DFT results

Within r²SCAN+rVV10, ZnK₄P₂ (R-3m) is found to have a cell volume V (hexagonal axes) of 703.1 Å³, a number of atoms in the cell of 21 and a volume per atom of 33.48 Å³.
Ti6CoAg (I4/mmm) was studied in DFT-PBEsol, where its volume of the unit cell (Z = 2) equals 247.8 Å³.
Ti2Ir3Ga (P4/mmm) was studied in rVV10, where its unit-cell volume equals 91.93 Å³ and its number of formula units Z equals 1.
Within rSCAN, HfGeAs (P4/nmm) is found to have a unit-cell volume (Z = 2) of 110.2 Å³ and a volume per atom of 18.37 Å³.
Within DFT-HSE06, NbHfSi₂As₂ (P4mm) is found to have a volume of the unit cell (Z = 1) of 100.2 Å³.
Sn₈Ba₁₅LiTe₂₄ (P1) was studied in HSEsol, where its unit-cell volume equals 1896 Å³ and its number of atoms in the cell equals 48.
Au₂PtHf (P4/mmm) was studied in DFT-HSE06, where its unit cell volume (Z = 1) equals 71.04 Å³.
α-calcium difluoride was studied in optB86b-vdW, where its volume of the conventional unit cell equals 161.9 Å³, its number of formula units Z equals 4 and its volume per atom equals 13.49 Å³.
Within DFT (LDA), Ba2N (R-3m) is found to have a cell volume V (hexagonal axes, 9 atoms) of 278.5 Å³.
tricalcium divanadate (Ca₃V₂O₈) (C2/m) was studied in DFT-HSE06, where its cell volume (Z = 2) equals 340.6 Å³ and its volume per atom equals 13.10 Å³.
Rh₄Mn₃Sb₃ (Imm2) was studied in r²SCAN+rVV10, where its volume of the conventional unit cell (Z = 2) equals 344.2 Å³.
Within r²SCAN+D3(BJ), MoW₂NbS₅Te₃ (Pm) is found to have a unit-cell volume (Z = 1) of 251.6 Å³ and a volume per atom of 20.97 Å³.
Ag₃Pt₂Sc₃ (P-62m) was studied in DFT-HSE06, where its cell volume V (8 atoms) equals 152.7 Å³.
Within DFT-r2SCAN, Fe₅B₂ (C2/c) is found to have a conventional cell volume of 273.6 Å³, a number of atoms in the cell of 28 and a volume per atom of 9.770 Å³.
HfAg₂Ba₂Se₅ (C2/m) was studied in r²SCAN+rVV10, where its unit-cell volume (20 atoms) equals 526.6 Å³ and its volume per atom equals 26.33 Å³.
Within PET-OMAD-S (machine-learned potential), Al₃NiRhPt (P4mm) is found to have a unit cell volume of 78.37 Å³ and a number of atoms in the cell of 6.
Within PET-OMat-S (machine-learned potential), HfZrGe2O8 (C222) is found to have a unit-cell volume of 305.2 Å³ and a number of atoms in the cell of 24.
Ag₅Mn (Cmmm) was studied in HISS, where its cell volume equals 213.1 Å³, its number of atoms in the cell equals 12 and its volume per atom equals 17.76 Å³.
Within DFT-PBEsol, Zn₂CdMgS₄ (P3m1) is found to have a cell volume V of 170.9 Å³ and a number of atoms in the cell of 8.
LiNbO3-type MgTiO3 (R3c) was studied in rigid-ion Morse (force field), where its unit cell volume (hexagonal axes, 30 atoms) equals 308.6 Å³.
HfRh (Pm-3m) was studied in PET-OMat (a learned potential that was trained on PBE), at its own relaxed structure and not DFT's, where its conventional cell volume equals 34.90 Å³ and its number of formula units Z equals 1.
Within DFT-HSE06, Li₁₇N₆H (P31m) is found to have a volume of the unit cell (Z = 1) of 203.0 Å³.
HfCu₂Br₆ (R-3) was studied in r²SCAN+rVV10, where its volume of the unit cell (hexagonal axes) equals 714.7 Å³ and its number of atoms in the cell equals 27.
Within r²SCAN+rVV10, WTa₂Si₆ (I4/mmm) is found to have a unit-cell volume of 252.7 Å³ and a number of atoms in the cell of 18.